Within r2SCAN meta-GGA, tetragonal MgInAlO4 (space group P4122) is found to have a cell volume (Z = 4) of 303.5 Å³.